DFT results

Q: What does r²SCAN give for amorphous Ca68Ti20Mg12 (remark: a learned potential made the glass; the alloy has partly unmixed; not converged)?
A: The 300 K thermopower is 5.8 μV K⁻¹.